Computed values

Compound  Space group  Functional  Result
rhombohedral AlAs$_{2}$B  R3m  LDA  volume of the conventional unit cell (hexagonal axes, 12 atoms) 212.1 Å³
tetragonal Au  I4/mmm  MS2  unit cell volume (2 atoms) 34.08 Å³; volume per atom 17.04 Å³
monoclinic HgMg$_{5}$O$_{6}$  C2/m  MACE-MPA-0 (machine-learned potential)  unit cell volume (24 atoms) 252.6 Å³; volume per atom 10.53 Å³
rhombohedral AlCOY  R-3m  HSE06  conventional cell volume (hexagonal axes, 24 atoms) 318.4 Å³
orthorhombic Mn$_{2}$O$_{5}$Sr$_{2}$  Pbam  r2SCAN+U  unit-cell volume (18 atoms) 226.8 Å³
rhombohedral ordered Hf$_{0.5}$Ti$_{0.5}$H$_{2}$  R-3m  PBE  volume of the unit cell (hexagonal axes) 145.3 Å³; number of atoms in the cell 18
GaSb  -  LDA  unit cell volume (Z = 4) 222.2 Å³; volume per atom 27.77 Å³
CuHgSeI  P3m1  r2SCAN+rVV10  unit cell volume (4 atoms) 112.0 Å³